indium orthotantalate (InTaO4) (space group C2/m) was studied in DFT-r2SCAN, where its hull distance equals 55 meV per atom, its E_coh equals 6.20 eV per atom, its theoretical density equals 6.99 g/cc and its SOC-corrected formation energy equals -2.573 eV per atom.

Within r2SCAN+rVV10 with HSE06 band edges, orthorhombic YF3(010) on a cubic K2Se(110) substrate is found to have a valence band discontinuity ΔEv (positive if higher in YF3) of -5.41 eV and a conduction band discontinuity ΔEc (positive if higher in YF3) of 1.95 eV.

LaIn2Sb2 (space group Cmcm) was studied in r2SCAN+rVV10, where its DOS at the Fermi level (SOC included) equals 0.29 per eV per atom.

Within r2SCAN+U, La2Ni2O5 (space group C2/c) is found to have a maximum phonon wavenumber of 700 cm^-1, a highest longitudinal-optic mode frequency at the Brillouin zone centre of 700 cm^-1, a mean vibrational frequency of 302 cm^-1, a first-moment Debye temperature of 579 K, a width of the largest phonon bandgap of 20 cm^-1 and a zero-point energy of 56.1 meV per atom.

polar orthorhombic ZrO2(100) on a hexagonal AlN(10-10) substrate was studied in r2SCAN+rVV10 with HSE06 band edges, where its valence band discontinuity ΔEv (positive if higher in ZrO2) equals -1.50 eV and its conduction band discontinuity ΔEc (positive if higher in ZrO2) equals -1.65 eV.

amorphous Ga16Se84 was studied in r2SCAN+rVV10 (remark: a learned potential made the glass), where its mass per unit volume equals 4.44 g/cc.

bismuth platinate pyrochlore was studied in r2SCAN+SOC (remark: The undoped crystal's own electrons and holes change the coefficient by 10 μV/K or more up to 10¹⁸ per cm³ at 600 K and up to 10¹⁹ at 900 K, and the second set's often at heavier doping and lower temperature too. Those values hang on the gap, and on giving electrons and holes the same relaxation time. r2SCAN usually makes a gap too narrow. HSE06 gives these bands a gap of 1.83 eV), where its intrinsic S at T = 600 K (DOS scattering model) equals 628 μV K⁻¹ and its intrinsic S at T = 900 K (DOS scattering model) equals 418 μV K⁻¹.

Ca2AgCd (space group P4/mmm) was studied in r2SCAN+SOC, where its volume per atom equals 26.4 A^3/atom.